DFT results

1. Fe2Co3Ni3 in Pmmm: EAM (force field) unit cell volume 89.40 Å³, number of formula units Z 1
2. orthorhombic Li2Hg3Cd6GeTe4Se8 in P222, orthorhombic: r²SCAN+rVV10 unit cell volume 698.9 Å³, number of formula units Z 1
3. Ba2SnTiO6 in Fm-3m: r²SCAN unit cell volume (40 atoms) 537.8 Å³
4. monoclinic Mo3SSe4Te in Cm, monoclinic: rVV10 unit cell volume (Z = 2) 392.6 Å³
5. Ni4Cu4GaAl7 in P4/mmm: r²SCAN unit cell volume 197.3 Å³, number of formula units Z 1, volume per atom 12.33 Å³
6. orthorhombic BaSrP2F10 in Imm2, orthorhombic: PET-MAD-S 1.6+D3(BJ) (machine-learned potential) unit cell volume 442.8 Å³, number of formula units Z 2
7. BP in Fm-3m: GFN1-xTB (tight binding) unit cell volume (8 atoms) 84.60 Å³, volume per atom 10.57 Å³
8. hexagonal Pd2In3 in P63/mmc, hexagonal: r²SCAN unit cell volume 213.7 Å³, number of formula units Z 2
9. rhombohedral Zr4C3O in R-3m, rhombohedral: PBEsol unit cell volume (hexagonal axes, 24 atoms) 301.9 Å³
10. monoclinic Si2GeO6 in C2, monoclinic: rigid-ion Morse (force field) unit cell volume 247.3 Å³, number of atoms in the cell 18, volume per atom 13.74 Å³
11. ZrTiO4 in I41/a: rigid-ion Morse (force field) unit cell volume (24 atoms) 263.0 Å³, volume per atom 10.96 Å³
12. defect chalcopyrite HgAl2S4: r²SCAN unit cell volume (Z = 2) 318.8 Å³
13. hexagonal Gd2Ru3Os in P63/mmc, hexagonal: r²SCAN unit cell volume 215.2 Å³, number of formula units Z 2
14. cubic HfOs in Pm-3m, cubic: SevenNet-0 (machine-learned potential) unit cell volume (Z = 1) 34.65 Å³, volume per atom 17.33 Å³
15. InCl in Fm-3m: WC unit cell volume 245.3 Å³, number of formula units Z 4
16. tetragonal LuTiSi in P4/nmm, tetragonal: r²SCAN unit cell volume (6 atoms) 116.3 Å³
17. hexagonal Hf2OsAl3 in P63/mmc, hexagonal: r²SCAN+SOC unit cell volume 199.7 Å³, number of atoms in the cell 12
18. monoclinic Pd5S2 in C2/c, monoclinic: r²SCAN unit cell volume 426.7 Å³, number of atoms in the cell 28
19. monoclinic dicopper tin trisulfide: BLYP unit cell volume 530.4 Å³, number of formula units Z 4, volume per atom 22.10 Å³
20. orthorhombic CeNiCu in Pnma, orthorhombic: PBEsol unit cell volume (12 atoms) 197.5 Å³
21. rhombohedral Cd5SeS4 in R3m, rhombohedral: r²SCAN+rVV10 unit cell volume (hexagonal axes) 770.1 Å³, number of formula units Z 3
22. NiTa2O6 in P42/mnm: PBE unit cell volume 208.6 Å³, number of formula units Z 2, volume per atom 11.59 Å³
23. monoclinic AgBi2S3Br in P21/m, monoclinic: PBEsol unit cell volume (Z = 2) 326.1 Å³
24. tetragonal ZrNbBi in I4/mmm, tetragonal: r²SCAN unit cell volume 269.8 Å³, number of formula units Z 4
25. monoclinic WHf2SiO8 in Pm, monoclinic: PET-OMat-S (machine-learned potential) unit cell volume (12 atoms) 137.4 Å³
26. In4P2NSb in P3m1: r²SCAN unit cell volume (Z = 1) 200.8 Å³
27. tetragonal SrGaBi2 in P4/mmm, tetragonal: r²SCAN unit cell volume (Z = 1) 119.0 Å³
28. monoclinic In4AlP3SbAs in Cm, monoclinic: PBEsol unit cell volume 529.7 Å³, number of formula units Z 2
29. orthorhombic MnFe8Pt3 in Pmmm, orthorhombic: HSE06 (remark: not the ground state; doubtful: it relaxed to a cell whose proportions differ from the given one's by over 8%) unit cell volume 166.5 Å³, number of formula units Z 1, volume per atom 13.88 Å³
30. tetragonal ZnCdO2 in P-4m2, tetragonal: r²SCAN unit cell volume 55.43 Å³, number of atoms in the cell 4
31. monoclinic chromium(III) chloride: rev-vdW-DF2 unit cell volume (16 atoms) 351.3 Å³
32. orthorhombic LiSi2N3 in Cmc21, orthorhombic: r²SCAN unit cell volume 232.6 Å³, number of formula units Z 4